| compound | space group | functional | result |
|---|---|---|---|
| Ta4BaO6 | P4/mmm | SevenNet-l3i5 (machine-learned potential) | unit cell volume (11 atoms) 148.6 Å³; volume per atom 13.51 Å³ |
| Zr2Pd3Au | P4mm | DFT (r2SCAN) | unit cell volume (6 atoms) 105.2 Å³ |